Calculated properties

compound & space group & system & method & lattice thermal conductivity (a) [W/(m K)] & lattice thermal conductivity (b) [W/(m K)] & lattice thermal conductivity (c) [W/(m K)] \\
\hline
Ca$_2$Ge$_7$O$_{16}$ & P-4b2 & 300 K & r2SCAN meta-GGA & 1.8 & 1.8 & 4.3 \\